Computed values

hexagonal HfRu6Ge4 [#187] by DFT-HSE06 → average volume per atom 14.8 Å³/atom
orthorhombic Au5La3 [#43] by DFT-r2SCAN → average volume per atom 25.3 Å³/atom
hexagonal AlMgSr2N3 [#186] by DFT-r2SCAN → average volume per atom 15.7 Å³/atom
rhombohedral ordered Rb0.8Li0.2I [#166] by r²SCAN+rVV10 → average volume per atom 43.8 Å³/atom
Ho3Ta5Os8 [Pm-3m] by DFT-r2SCAN → average volume per atom 16.9 Å³/atom
orthorhombic SnAgY2 [#38] by MS-PBEl → average volume per atom 26.6 Å³/atom
BaGa2As2O7 [R32] by DFT-r2SCAN → average volume per atom 17.3 Å³/atom
triclinic GaBrCl2 [#1] by rVV10 → average volume per atom 25.2 Å³/atom
trigonal Zn5HgS5Se [#156], under uniaxial strain of -2.4% in the [0001] direction by DFT (LDA) → average volume per atom 19.9 Å³/atom
Li3Np2PuSe6 [C2/m] by DFT-r2SCAN → average volume per atom 24.6 Å³/atom
hexagonal CdNa2 [#194] by r²SCAN+rVV10 → average volume per atom 28.5 Å³/atom
orthorhombic CuNiZrHf [#38] by DFT-r2SCAN → average volume per atom 16.7 Å³/atom